Calculated properties

r²SCAN predicts that YCuSe₂ (P2/m) has an avg. NN distance at the Se site (2 neighbors) of 2.458 angstrom.